Ce5Hf2O12 in C2/m by r2SCAN+U → energy above hull 32 meV/atom, states at Fermi level 0.84 per eV per atom, unenhanced Sommerfeld coefficient 37.4 mJ/(mol K²), density 7.19 g/cm³, states at Fermi level with spin-orbit coupling 0.84 per eV per atom
La₅Mg₆Sc in Cmmm by r2SCAN → energy above hull 28 meV/atom, cohesive energy 2.92 eV/atom, states at Fermi level 1.05 per eV per atom, unenhanced Sommerfeld coefficient 29.6 mJ/(mol K²), density 4.07 g/cm³
Co₂Ta₃Zr in Fmm2 by r2SCAN → energy above hull 64 meV/atom, cohesive energy 6.64 eV/atom, states at Fermi level 0.87 per eV per atom, unenhanced Sommerfeld coefficient 12.24 mJ/(mol K²), density 13.1 g/cm³, formation energy with spin-orbit coupling -0.143 eV/atom
GeSn₃Sr₂Zn₄ in P4̄m2 by r2SCAN → energy above hull 16 meV/atom, cohesive energy 2.70 eV/atom, states at Fermi level 0.26 per eV per atom, unenhanced Sommerfeld coefficient 6.0 mJ/(mol K²), density 6.15 g/cm³, formation energy with spin-orbit coupling -0.390 eV/atom
PtY₃Zn₂ in P3̄m1 by r2SCAN → energy above hull 22 meV/atom, cohesive energy 4.20 eV/atom, states at Fermi level 0.54 per eV per atom, unenhanced Sommerfeld coefficient 7.62 mJ/(mol K²), density 7.48 g/cm³, formation energy with spin-orbit coupling -0.696 eV/atom
Y5Rh4Pt in P4/mmm by r2SCAN → energy above hull 17 meV/atom, cohesive energy 5.76 eV/atom, states at Fermi level 0.48 per eV per atom, unenhanced Sommerfeld coefficient 11.3 mJ/(mol K²), density 8.65 g/cm³, formation energy with spin-orbit coupling -0.943 eV/atom
AmIrO₆Ra₂ in Fm3̄m by r2SCAN → energy above hull 3 meV/atom, cohesive energy 5.35 eV/atom, states at Fermi level 0.22 per eV per atom, unenhanced Sommerfeld coefficient 5.2 mJ/(mol K²), density 10.63 g/cm³, formation energy with spin-orbit coupling -2.462 eV/atom
Ni₂Se₂TeV in P2₁/m by r2SCAN+rVV10 → energy above hull 77 meV/atom, cohesive energy 4.26 eV/atom, states at Fermi level 0.44 per eV per atom, unenhanced Sommerfeld coefficient 6.30 mJ/(mol K²), density 6.44 g/cm³, formation energy with spin-orbit coupling -0.482 eV/atom